r²SCAN+rVV10 predicts that TlTeF5 (space group No. 62) has a Cv(50 K) of 60.2 J/(mol K), a Cv(100 K) of 94.5 J/(mol K), a Cv(200 K) of 134.4 J/(mol K), a Cv(298 K) of 152.6 J/(mol K), a Cv(600 K) of 168.0 J/(mol K) and a Cv(1000 K) of 172.2 J/(mol K). r²SCAN predicts that ScRhTe (space group F-43m) has a Cv(50 K) of 19.5 J/(mol K), a Cv(100 K) of 47.4 J/(mol K), a Cv(200 K) of 66.0 J/(mol K), a Cv(298 K) of 70.5 J/(mol K), a Cv(600 K) of 73.8 J/(mol K) and a Cv(1000 K) of 74.4 J/(mol K).